NiGe6 in P21 by r²SCAN => total spin moment 0.00 μB/formula unit
Al2PtCo3Ir2 in Pmmm by PBEsol (remark: another spin order may be lower) => magnetic moment 4.70 μB/formula unit
Pr2Zn4AsSe3S2 in R3m by PBEsol (remark: 4f moments left out) => total spin moment 0.00 μB/formula unit
Sc4SiSe3 in I4/mmm by r²SCAN => magnetic moment per formula unit 0.00 μB
Ba2Ni3As2P2 in Ibam by PBE => total magnetic moment 0.00 μB/formula unit
PaCF in R-3m by r²SCAN => total spin moment 0.00 μB/formula unit
MoNbTl4S4 in Pm by rev-vdW-DF2 => magnetic moment 0.00 μB/formula unit
Cu16TcB15S32 in P-4 by HSEsol => total spin moment 0.00 μB per formula unit